Calculated properties

We ran vdW-DF-cx on Li4SiCPN3 (Amm2, #38) and found that its unit cell volume is 338.7 Å³ and its number of formula units Z is 2.